Simulation summary

Crystal	Space group	Functional	Remark	Total magnetic moment [μB/formula unit]
FeCo4Ni7	P-1, triclinic	HSE06 hybrid DFT	-	16.43
LaFe2Si	P63/mmc, hexagonal	r²SCAN+SOC	another spin order may be lower	3.20
Sc6TaTe7I7	P-3, trigonal	r²SCAN+D4	the magnetic order is undecided	2.00
ThZr3O8	P-42m, tetragonal	r2SCAN meta-GGA	-	0.00
kesterite-type Cu2ZnGeS4	-	r²SCAN+rVV10	-	0.00
Bi2TeO6	Cmce, orthorhombic	r2SCAN meta-GGA	-	0.00
Rb2BaO2	P212121, orthorhombic	HSE06+D3	-	0.00
ErScAl	I4/mmm, tetragonal	r2SCAN meta-GGA	4f moments left out	0.00
RuAl3Co2	P3m1, trigonal	rSCAN	another spin order may be lower	2.69
Li5Ag2CuMg4Ge4Te16	P-4	r2SCAN meta-GGA	-	0.00
IrCo2Ni	P-6m2, hexagonal	HSE03	another spin order may be lower	5.72
Sr6Bi2Te3	C2/m, monoclinic	r²SCAN+rVV10	-	0.00
Ti2GaGe3	C2, monoclinic	r2SCAN meta-GGA	-	0.00
Ba2GaTaO6	Fm-3m, cubic	r2SCAN meta-GGA	-	0.00
BaMgF4	Cmcm, orthorhombic	r²SCAN+rVV10	-	0.00
C15 GdMg2	-	r2SCAN meta-GGA	-	0.00